DFT results

Q: What does r2SCAN+U give for CdUF₆ [#225]?
A: The ΔHf is -3.37 eV atom⁻¹.

Q: What does LDA give for Ca₂PbS₃ [#164] (remark: doubtful: it includes the strain energy of another functional's geometry)?
A: The ΔHf is -1.76 eV atom⁻¹.

Task: estimate the r2SCAN result for CaCdO₂ [#129].
Answer: ΔHf -2.25 eV atom⁻¹

Q: What does r2SCAN give for LiHgZn₂F₈ [#65]?
A: The ΔHf is -2.22 eV atom⁻¹.

Task: estimate the r2SCAN result for BaSn₅ [#191].
Answer: ΔHf -0.28 eV atom⁻¹

Task: estimate the r2SCAN result for MnHf₂TaN₅ [#2].
Answer: ΔHf -1.42 eV atom⁻¹

Task: estimate the r2SCAN result for In₂Ga₃N₅ [#119].
Answer: ΔHf -0.37 eV atom⁻¹

Task: estimate the r2SCAN result for BaBiF₆ [#166].
Answer: ΔHf -2.95 eV atom⁻¹

Q: What does r2SCAN+U give for K₃WF₈ [#36]?
A: The ΔHf is -3.01 eV atom⁻¹.

Q: What does PBEsol give for Ba₂Sc₂CuAgSe₆ [#6]?
A: The ΔHf is -1.48 eV atom⁻¹.

Task: estimate the r2SCAN+rVV10 result for Hf(HPO₃)₂ [#147].
Answer: ΔHf -2.36 eV atom⁻¹

Task: estimate the PBEsol result for Ti₂VSn [#40].
Answer: ΔHf -0.24 eV atom⁻¹